DFT results

| formula | space group | system | measured | theory | remark | result |
|---|---|---|---|---|---|---|
| Li7BiSe2 | Ibam | - | - | r²SCAN | - | density 3.74 g/cm³; energy above competing phases 43 meV/atom; cohesive energy 2.90 eV/atom |
| Sr2Zn2SiN4 | P-1, No. 2 | - | - | r²SCAN | - | density 4.47 g/cm³; energy above competing phases 134 meV/atom; cohesive energy 4.10 eV/atom |
| TiCl2F | Immm | - | - | r²SCAN+U+rVV10 | - | density 2.82 g/cm³; energy above competing phases -40 meV/atom |
| Ge2Te | Cmcm, No. 63 | - | - | r²SCAN+D4 | - | density 5.39 g/cm³; energy above competing phases 46 meV/atom; states at Fermi level 0.105 per eV per atom |
| Hf2Mn4Zn3C3 | C2/c, No. 15 | - | - | r²SCAN | - | density 8.95 g/cm³; energy above competing phases 91 meV/atom; cohesive energy 4.75 eV/atom; states at Fermi level 0.10 per eV per atom |
| Mg2FeGaAl2O8 | Imm2, No. 44 | - | - | r²SCAN+U | - | density 4.32 g/cm³; energy above competing phases 26 meV/atom |
| Na2BiInSe4 | P2/c, No. 13 | - | - | r²SCAN | - | density 5.60 g/cm³; energy above competing phases 53 meV/atom; cohesive energy 3.00 eV/atom |
| GeSe2 | P21/c | - | GeSe2 (amorphous): density 4.22 g/cm³; GeSe2 (phase not stated): cohesive energy 3.14 eV per atom (heats of formation) | r²SCAN+rVV10 | - | density 4.63 g/cm³; cohesive energy 3.45 eV/atom |
| elpasolite K2NaScF6 | Fm-3m | - | - | r²SCAN+rVV10 | - | density 2.95 g/cm³; energy above competing phases -28 meV/atom; cohesive energy 4.86 eV/atom |
| Mo3Te5 | Pm | - | - | r²SCAN+rVV10 | - | density 7.49 g/cm³; energy above competing phases 37 meV/atom; cohesive energy 4.08 eV/atom |
| NaAgCdS2 | P3m1, No. 156 | - | - | r²SCAN | - | density 4.703 g/cm³; mean distance to the nearest neighbour 2.629 Å; lattice constant a 4.228 Å; lattice constant c 7.011 Å; mean distance from S to its 7 nearest neighbours 2.782 Å |
| Gd5Mo2O12 | C2/m, No. 12 | - | - | r²SCAN | - | density 7.48 g/cm³; energy above competing phases -35 meV/atom; cohesive energy 6.71 eV/atom |
| Pt2HfGe | Cmcm, No. 63 | - | - | r²SCAN | - | density 15.99 g/cm³; energy above competing phases 100 meV/atom; cohesive energy 6.30 eV/atom; states at Fermi level 0.42 per eV per atom |
| Sc4Ti3O12 | R-3, No. 148 | - | - | r²SCAN | - | density 4.23 g/cm³; cohesive energy 6.92 eV/atom |
| LaPdO2 | I4/mcm, No. 140 | no spin | - | r²SCAN | - | density 7.57 g/cm³; cohesive energy 5.62 eV/atom; states at Fermi level 0.276 per eV per atom |
| wurtzite HgS | - | - | HgS (phase not stated): density 7.73 g/cm³ | r²SCAN+D3(BJ) | - | density 7.491 g/cm³; mean distance to the nearest neighbour 2.556 Å; lattice constant a 4.178 Å; lattice constant c 6.822 Å; shortest distance from Hg to another atom 2.556 Å |
| Ge0.14As0.18Se0.68 glass | - | - | - | r²SCAN+rVV10 | a learned potential made the glass | density 4.219 g/cm³; Young's modulus 13.313 GPa; mean coordination 2.460; mean bond length 2.398 Å; formation energy -0.099 eV/atom |
| silicon boron aluminum oxynitride glass (B/(Si+B+Al) = 0.34, Al/(Si+B+Al) = 0.05, N/(N+O) = 0.18) | - | - | - | r²SCAN+rVV10 | a learned potential made the glass | density 2.198 g/cm³; Young's modulus 65.7 GPa; mean coordination of the cations 3.60; mean bond length 1.580 Å; formation energy -2.43 eV/atom |
| amorphous Si24Ta19Al6Te51 oxide | - | - | - | r²SCAN+rVV10 | a learned potential made the glass | density 5.087 g/cm³; Young's modulus 56.027 GPa; mean coordination of the cations 4.299; mean bond length 1.866 Å; formation energy -2.040 eV/atom |
| Sc6PtTe2 | P-62m, No. 189 | - | - | r²SCAN | - | density 5.98 g/cm³ |
| MgPb2Sn2Se5 | R3m, No. 160 | - | - | r²SCAN | - | density 6.620 g/cm³; mean distance to the nearest neighbour 2.958 Å; lattice constant a 4.222 Å; lattice constant c 52.22 Å; mean distance from the Se site to its 6 nearest neighbours 2.998 Å |
| Cu2AgAl2 | P4/mbm, No. 127 | - | - | r²SCAN | elastically unstable | density 6.77 g/cm³ |
| Al2CS | I-42d, No. 122 | - | - | r²SCAN | - | density 2.67 g/cm³; cohesive energy 5.16 eV/atom |
| TiMoRuIr5 | Pmm2 | - | - | r²SCAN | - | density 17.43 g/cm³; mean distance to the nearest neighbour 2.701 Å; lattice constant a 3.849 Å; lattice constant b 3.868 Å; lattice constant c 7.717 Å; mean distance from the Ti site to its 12 nearest neighbours 2.740 Å |
| YIn2Sn | P4/mmm, No. 123 | - | - | PBEsol | - | density 7.49 g/cm³; energy above competing phases -1 meV/atom; states at Fermi level 0.46 per eV per atom |
| Ge0.34As0.3Se0.36 glass | - | - | - | r²SCAN+rVV10 | a learned potential made the glass | density 4.710 g/cm³; Young's modulus 27.938 GPa; mean coordination 2.990; mean bond length 2.454 Å; formation energy -0.049 eV/atom |
| CrFe4Cu | F-43m, No. 216 | - | - | r²SCAN | - | density 7.183 g/cm³; mean distance to the nearest neighbour 2.532 Å; lattice constant a 6.792 Å; mean distance from the Cu site to its 16 nearest neighbours 2.848 Å |
| CaFeRuNi3 | P6/mmm, No. 191 | 2 + 2 superlattice | - | r²SCAN | - | density 7.053 g/cm³; mean distance to the nearest neighbour 2.522 Å; lattice constant a 5.070 Å; lattice constant c 15.78 Å; mean distance from Fe to its 6 nearest neighbours 2.404 Å; mean distance from Ru to its 6 nearest neighbours 2.509 Å |
| Zr0.41Hf0.37La0.22O1.89 glass | - | - | - | r²SCAN+rVV10 | a learned potential made the glass | density 7.02 g/cm³ |
| Ba2NiReO6 | Fm-3m | - | - | r²SCAN | - | density 7.85 g/cm³; energy above competing phases 31 meV/atom; cohesive energy 5.64 eV/atom; states at Fermi level 0.50 per eV per atom |
| MoMn3As3 | C2/m, No. 12 | - | - | r²SCAN+rVV10 | - | density 6.99 g/cm³; energy above competing phases 38 meV/atom; cohesive energy 4.01 eV/atom; states at Fermi level 0.43 per eV per atom |
| Pb6S5Te | C2/m, No. 12 | - | - | HSE06 | - | density 7.587 g/cm³; mean distance to the nearest neighbour 2.954 Å; lattice constant a 7.418 Å; lattice constant b 12.91 Å; lattice constant c 7.431 Å; β of the conventional cell 109.7 ° |